Task: estimate the PET-MAD-S 1.6 (machine-learned potential) result for a Ta atom occupying a W lattice site (Ta_{W}) in VWCr₂ (P4/mmm) (1/8 substitution).
Answer: substitution energy 0.06 eV

Q: What does r²SCAN + spin-orbit coupling give for free holes in AlAsS₃ (C2/m) (remark: The undoped crystal's own electrons and holes change the coefficient by 10 μV/K or more up to 10¹⁸ per cm³ at 900 K, and the second set's often at heavier doping and lower temperature too. Those values hang on the gap, and on giving electrons and holes the same relaxation time. r2SCAN usually makes a gap too narrow. HSE06 gives these bands a gap of 1.98 eV)?
A: The Seebeck coefficient at 600 K (doping 1e+18 per cm³) is 711 μV/K, the Seebeck coefficient at 600 K (doping 1e+19 per cm³) is 513 μV/K, the Seebeck coefficient at 600 K (doping 1e+20 per cm³) is 314 μV/K and the Seebeck coefficient at 600 K (doping 1e+21 per cm³) is 117 μV/K.

Task: estimate the r²SCAN + spin-orbit coupling result for Ba3Ta2S8 (P2/m) (remark: The undoped crystal's own electrons and holes change the coefficient by 10 μV/K or more up to 10¹⁸ per cm³ at 900 K, and the second set's often at heavier doping and lower temperature too. Those values hang on the gap, and on giving electrons and holes the same relaxation time. r2SCAN usually makes a gap too narrow. HSE06 gives these bands a gap of 1.36 eV).
Answer: undoped conductivity over relaxation time (best conducting, 600 K) 0.00069 ×10¹⁸ per Ω m s, undoped conductivity over relaxation time (best conducting, 900 K) 0.025 ×10¹⁸ per Ω m s, undoped conductivity over relaxation time (second, 600 K) 0.00041 ×10¹⁸ per Ω m s, undoped conductivity over relaxation time (second, 900 K) 0.013 ×10¹⁸ per Ω m s, undoped conductivity over relaxation time (third, 600 K) 0.00032 ×10¹⁸ per Ω m s and undoped conductivity over relaxation time (third, 900 K) 0.010 ×10¹⁸ per Ω m s

Task: estimate the r2SCAN result for Ba₂Al₂O₅ (Imma).
Answer: mean electron mass 0.50 m_e

Task: estimate the r2SCAN result for CaLa₇Sc₈O₂₄ (Pm).
Answer: shear modulus 77.0 GPa, Young's modulus 200 GPa, Poisson ratio 0.30, density 5.50 g/cm³, hydrostatic bulk modulus 162 GPa and universal anisotropy index 0.06

Task: estimate the r²SCAN+DMFT at 600 K result for Ruddlesden-Popper Sr₃Mn₂O₇.
Answer: magnetic ions' share of the states at the poorer edge of the gap by DMFT, taken as 0 if there is no gap or a wide band sets it 61 %

Task: estimate the LDA result for PtAgF₆ (R3̄) (external pressure of 12 GPa).
Answer: volume 10.8 Å³/atom

Task: estimate the r²SCAN+rVV10 result for Rb3GaCl6 (Cmc21).
Answer: energy above hull 73 meV/atom, cohesive energy 3.26 eV/atom and density 2.80 g/cm³

Task: estimate the r2SCAN result for CaAlAsO (P6₃mc).
Answer: static permittivity 11.6

Task: estimate the HSE06 result for La₂PtSe (P4/mmm).
Answer: lowest optical phonon at the zone centre (negative if imaginary) 61.55 cm⁻¹

Q: What does r2SCAN give for LaCoAs₂ (P4/nmm)?
A: The density is 7.12 g/cm³, the energy above competing phases is 111 meV/atom, the cohesive energy is 4.51 eV/atom and the states at Fermi level is 0.52 per eV per atom.

Q: What does r²SCAN, for the best-conducting or the mean polarisation give for Na7As (P4/mmm)?
A: The energy of the lowest plasmon for the best-conducting or the mean polarisation is 8.48 eV.